Calculated properties

orthorhombic ZnTa2O6 by HSE06 => unit cell volume (36 atoms) 411.8 Å³, volume per atom 11.44 Å³
SiGe in I213 by r²SCAN => unit cell volume 313.5 Å³, number of atoms in the cell 16
PtBr3I in C2/m by PET-OMAD-S+D3(BJ) (machine-learned potential) => unit cell volume (Z = 4) 507.5 Å³
Cs2AgRhF6 in Fm-3m by GGA-PBEsol => unit cell volume (40 atoms) 676.8 Å³
Li4AlGa3C4 in P-43m by LDA => unit cell volume 115.0 Å³, number of formula units Z 1
Ge3S4Te2 in P3m1 by r2SCAN+D3(BJ) => unit cell volume (Z = 1) 199.8 Å³
AlTiNbO6 in P42nm by HSE06 => unit cell volume 184.3 Å³, number of formula units Z 2
Rh3Pb2Sb in Cmcm by r²SCAN => unit cell volume (Z = 4) 482.6 Å³, volume per atom 20.11 Å³
antiperovskite Ba3SnO in Pm-3m by LDA => unit cell volume 153.0 Å³, number of atoms in the cell 5
Mg3CaO4 in Cmmm by PET-MAD-S 1.6 (machine-learned potential) => unit cell volume 167.1 Å³, number of formula units Z 2
Cs2Pd3Bi7 in P6mm by r²SCAN => unit cell volume 433.3 Å³, number of atoms in the cell 12
CaNi2Ga in R-3m by r²SCAN => unit cell volume (hexagonal axes, 12 atoms) 214.1 Å³
Al2PAs in P3m1 by MS2 => unit cell volume 86.82 Å³, number of formula units Z 1
SrSn2P2 in R-3m by r²SCAN => unit cell volume (hexagonal axes, Z = 3) 392.9 Å³, volume per atom 26.19 Å³
SrLiIn2Sn in I4mm by GGA-PBEsol => unit cell volume (10 atoms) 257.5 Å³, volume per atom 25.75 Å³
Sm2YCuO5 in P-6m2 by r²SCAN => unit cell volume (9 atoms) 145.7 Å³, volume per atom 16.19 Å³